According to r2SCAN, an isolated Rh impurity in L10 CoPt [P4/mmm, No. 123] (remark: it replaces Co; with a chemical potential of -0.1 eV for the replaced atom) has an enthalpy of solution from the pure element of 0.08 eV.

According to r2SCAN, a dilute Ga solute in Ti2Ge3Si [Pmma] (remark: it replaces Si; with a chemical potential of -0.27 eV for the replaced atom) has an enthalpy of solution from the pure element of -0.52 eV.

According to r2SCAN, a dilute Ir solute in Ca2Pd5Cu2In [P4/mbm] (remark: it replaces Pd; with a chemical potential of -0.53 eV for the replaced atom) has an enthalpy of solution from the pure element of 0.19 eV.

At the r2SCAN level, an isolated As impurity in CrSi2-type tantalum digermanide (remark: it replaces Ge; with a chemical potential of 0.0 eV for the replaced atom) shows an enthalpy of solution from the pure element of 0.08 eV.

At the r2SCAN level, a dilute N_B center in Sc2Rh5ZnB2 [P4/mbm, No. 127] (remark: with a chemical potential of -1.27 eV for the replaced atom) shows an enthalpy of solution from the pure element of 1.28 eV.

At the r2SCAN level, an isolated Zn impurity in cubic titanium trialuminide (remark: it replaces Al; with a chemical potential of -0.22 eV for the replaced atom) shows an enthalpy of solution from the pure element of -0.35 eV.

According to r2SCAN, an isolated Al impurity in D03 Ta3W (remark: it replaces Ta; with a chemical potential of -0.01 eV for the replaced atom) has an enthalpy of solution from the pure element of -0.52 eV.

At the r2SCAN+rVV10 level, an isolated S impurity in α-tin(II) oxide [P4/nmm, No. 129] (remark: it replaces O; with a chemical potential of -2.93 eV for the replaced atom) shows an enthalpy of solution from the pure element of 0.62 eV.

According to r2SCAN, an isolated P impurity in CoSn [P6/mmm, No. 191] (remark: it replaces Sn; with a chemical potential of 0.0 eV for the replaced atom) has an enthalpy of solution from the pure element of 0.12 eV.